DFT results

MoSb₂S (C2/m) by r²SCAN → E_hull 0.0 meV/atom, cohesive energy Ec 3.82 eV atom⁻¹, density of states at the Fermi energy 0.15 per eV per atom, bare Sommerfeld coefficient 1.44 mJ/(mol K²), ρ_calc 6.32 g/cm³, formation energy with SOC -0.400 eV atom⁻¹
Na₃BiMg₂O₆ (C2/m) by r²SCAN → vibrational entropy S_vib at T = 50 K 8 J/(mol K), vibrational entropy S_vib at T = 100 K 43 J/(mol K), vibrational entropy S_vib at T = 200 K 142 J/(mol K), vibrational entropy S_vib at T = 298 K 228 J/(mol K), vibrational entropy S_vib at T = 600 K 414 J/(mol K), vibrational entropy S_vib at T = 1000 K 562 J/(mol K)
Y3Co2 (P-3m1) by PBEsol+DMFT → Sommerfeld coefficient γ 8.725 mJ/(mol K²)
MgRhZn₂ (P4/mmm) by r²SCAN → E_hull 55 meV/atom, cohesive energy Ec 2.89 eV atom⁻¹, density of states at the Fermi energy 0.45 per eV per atom, bare Sommerfeld coefficient 4.28 mJ/(mol K²), ρ_calc 7.47 g/cm³
TaVSi₂As₂ (P4mm), (110) in-plane biaxial strain of +2.4% by PBEsol+DMFT → Sommerfeld coefficient γ 4.056 mJ/(mol K²)
TiCoIrAg (P4222) by PBEsol+DMFT → Sommerfeld coefficient γ 21.016 mJ/(mol K²)
SrPdPt₂ (R3̄m) by r²SCAN → E_hull 4 meV/atom, cohesive energy Ec 5.06 eV atom⁻¹, density of states at the Fermi energy 0.64 per eV per atom, bare Sommerfeld coefficient 6.04 mJ/(mol K²), ρ_calc 12.62 g/cm³, formation energy with SOC -0.722 eV atom⁻¹
La4Al3Sn (Pmm2) by r²SCAN → E_hull 48 meV/atom, cohesive energy Ec 4.28 eV atom⁻¹, density of states at the Fermi energy 0.63 per eV per atom, bare Sommerfeld coefficient 11.84 mJ/(mol K²), ρ_calc 5.12 g/cm³, formation energy with SOC -0.566 eV atom⁻¹
Co₃In₂S₂ (R3̄m) by r²SCAN → density at 300 K 6.92 g/cm³, bulk modulus K0 in the static approximation 87 GPa, K(T = 0 K) 84 GPa, K(T = 300 K) 80 GPa, isobaric heat capacity at 300 K 162.4 J/(mol K), specific heat (300 K) 0.345 J/g·K
SnGe7Te8 (R3m) by r2SCAN+rVV10 → vibrational entropy S_vib at T = 50 K 126 J/(mol K), vibrational entropy S_vib at T = 100 K 318 J/(mol K), vibrational entropy S_vib at T = 200 K 566 J/(mol K), vibrational entropy S_vib at T = 298 K 720 J/(mol K), vibrational entropy S_vib at T = 600 K 997 J/(mol K), vibrational entropy S_vib at T = 1000 K 1200 J/(mol K)
CuMnGaSe₃ (Cm) by r²SCAN → CV at 50 K 52.2 J/(mol K), CV at 100 K 100.2 J/(mol K), CV at 200 K 133.2 J/(mol K), CV at 298 K 141.6 J/(mol K), CV at 600 K 147.6 J/(mol K), CV at 1000 K 148.8 J/(mol K)
Ni₂InSn₃ (P4₂/mcm) by PBEsol+DMFT → Sommerfeld coefficient γ 7.680 mJ/(mol K²)
2H-LiNbS₂ by r²SCAN → vibrational entropy S_vib at T = 50 K 2.8 J/(mol K), vibrational entropy S_vib at T = 100 K 16.4 J/(mol K), vibrational entropy S_vib at T = 200 K 53.6 J/(mol K), vibrational entropy S_vib at T = 298 K 85.2 J/(mol K), vibrational entropy S_vib at T = 600 K 149.6 J/(mol K), vibrational entropy S_vib at T = 1000 K 199.2 J/(mol K)
ordered Mg₀.₅Cd₀.₅S₀.₅Se₀.₅ (Pmm2) by PBEsol → lowest ω_opt(Γ) (< 0 if imaginary) 62.66 cm⁻¹, mean linear expansion coefficient α at 300 K 3.768 ppm/°C, average Grüneisen parameter at 300 K 0.407, constant-pressure heat capacity at 300 K 46.18 J/(mol K), entropy at 298.15 K 69.40 J/(mol K)
CuSn(NH₃)₂(OH)₆ (P1̄) by r2SCAN+rVV10 → vibrational entropy S_vib at T = 50 K 20 J/(mol K), vibrational entropy S_vib at T = 100 K 66 J/(mol K), vibrational entropy S_vib at T = 200 K 169 J/(mol K), vibrational entropy S_vib at T = 298 K 260 J/(mol K), vibrational entropy S_vib at T = 600 K 480 J/(mol K), vibrational entropy S_vib at T = 1000 K 682 J/(mol K)
Li₂BeCl₄ (Pnma) by r2SCAN, harmonic → upper-to-lower edge frequency ratio of the lowest phonon band gap (r2SCAN, 1 if no gap) 1.34, r2SCAN ZPE 43.6 meV/atom, r2SCAN phonon entropy Sph(298 K) 196.7 J/(mol K)
La₁₂Co₆Sn (Im3̄) by r²SCAN → E_hull 59 meV/atom, cohesive energy Ec 4.26 eV atom⁻¹, density of states at the Fermi energy 0.63 per eV per atom, bare Sommerfeld coefficient 28.3 mJ/(mol K²), ρ_calc 6.70 g/cm³, formation energy with SOC -0.116 eV atom⁻¹
hafnium silicon telluride (HfSiTe) (P4/nmm) by r2SCAN+rVV10 → E_hull 0.0 meV/atom, cohesive energy Ec 5.48 eV atom⁻¹, density of states at the Fermi energy 0.21 per eV per atom, bare Sommerfeld coefficient 1.47 mJ/(mol K²), ρ_calc 8.35 g/cm³, formation energy with SOC -0.804 eV atom⁻¹ [observed: density 8.47 g/cm³ (calculated from lattice parameters)]
YNbC₂ (Pnma) by r²SCAN → E_hull 46 meV/atom, cohesive energy Ec 6.98 eV atom⁻¹, density of states at the Fermi energy 0.26 per eV per atom, bare Sommerfeld coefficient 2.48 mJ/(mol K²), ρ_calc 6.12 g/cm³
Ca₂PBr (R3̄m) by PET-OMAD-S (machine-learned potential) → lowest ω_opt(Γ) (< 0 if imaginary) 76.13 cm⁻¹, mean linear expansion coefficient α at 300 K 22.94 ppm/°C, in-plane (⊥ c) coefficient of linear thermal expansion at 300 K 16.16 ppm/°C, linear thermal expansivity along c at 300 K 36.52 ppm/°C, average Grüneisen parameter at 300 K 1.654, constant-pressure heat capacity at 300 K 97.16 J/(mol K)
CaMnSbO6 (P-31c) by r2SCAN+U → E_hull 130 meV/atom, density of states at the Fermi energy 0.58 per eV per atom, bare Sommerfeld coefficient 12.24 mJ/(mol K²), ρ_calc 4.62 g/cm³, formation energy with SOC -1.981 eV atom⁻¹
Sr4Nb5O15 (C2/m) by r²SCAN → E_hull 1 meV/atom, cohesive energy Ec 6.54 eV atom⁻¹, density of states at the Fermi energy 0.21 per eV per atom, bare Sommerfeld coefficient 12.2 mJ/(mol K²), ρ_calc 5.45 g/cm³
V₇Ir (I4/mmm) by r²SCAN → E_hull 0.0 meV/atom, cohesive energy Ec 5.29 eV atom⁻¹, density of states at the Fermi energy 0.89 per eV per atom, bare Sommerfeld coefficient 16.88 mJ/(mol K²), ρ_calc 8.63 g/cm³, formation energy with SOC -0.314 eV atom⁻¹
YAmO4 (R-3m) by r²SCAN → E_hull 0.0 meV/atom, cohesive energy Ec 6.15 eV atom⁻¹, density of states at the Fermi energy 0.28 per eV per atom, bare Sommerfeld coefficient 4.02 mJ/(mol K²), ρ_calc 8.67 g/cm³, formation energy with SOC -3.279 eV atom⁻¹
ordered Hg₀.₅Cd₀.₅S₀.₅Te₀.₅ (R3m) by PBEsol → lowest ω_opt(Γ) (< 0 if imaginary) 24.58 cm⁻¹, mean linear expansion coefficient α at 300 K 6.710 ppm/°C, average Grüneisen parameter at 300 K 0.714, constant-pressure heat capacity at 300 K 48.18 J/(mol K), entropy at 298.15 K 91.48 J/(mol K)
V₆Ru₅Pt (Cmmm) by r²SCAN → E_hull 86 meV/atom, density of states at the Fermi energy 0.96 per eV per atom, bare Sommerfeld coefficient 27.1 mJ/(mol K²), ρ_calc 10.16 g/cm³, formation energy with SOC -0.301 eV atom⁻¹
ordered Mg₁.₅Zn₀.₅Pt (Pnma) by r²SCAN → E_hull 29 meV/atom, cohesive energy Ec 3.68 eV atom⁻¹, density of states at the Fermi energy 0.30 per eV per atom, bare Sommerfeld coefficient 2.16 mJ/(mol K²), ρ_calc 8.71 g/cm³, formation energy with SOC -0.664 eV atom⁻¹
MgIrTaO₆ (P4₂nm) by r²SCAN → CV at 50 K 20.7 J/(mol K), CV at 100 K 60.3 J/(mol K), CV at 200 K 127.8 J/(mol K), CV at 298 K 165.6 J/(mol K), CV at 600 K 206.1 J/(mol K), CV at 1000 K 217.8 J/(mol K)
CoNi₂ (C2/c), (100) surface, 8.0 Å thick film by PBEsol+DMFT → Sommerfeld coefficient γ 100.86 mJ/(mol K²)
Zr₃Co₂Au (P4/mmm) by r²SCAN → E_hull 38 meV/atom, cohesive energy Ec 5.37 eV atom⁻¹, density of states at the Fermi energy 0.63 per eV per atom, bare Sommerfeld coefficient 8.94 mJ/(mol K²), ρ_calc 9.22 g/cm³, formation energy with SOC -0.385 eV atom⁻¹
Sr3In4Al2 (C2/m) by r²SCAN → E_hull 43 meV/atom, cohesive energy Ec 2.93 eV atom⁻¹, density of states at the Fermi energy 0.34 per eV per atom, bare Sommerfeld coefficient 7.11 mJ/(mol K²), ρ_calc 4.91 g/cm³
NiFeGaO4 (Imma) by r2SCAN+U → CV at 50 K 11.2 J/(mol K), CV at 100 K 44.1 J/(mol K), CV at 200 K 101.5 J/(mol K), CV at 298 K 132.3 J/(mol K), CV at 600 K 161.7 J/(mol K), CV at 1000 K 170.1 J/(mol K)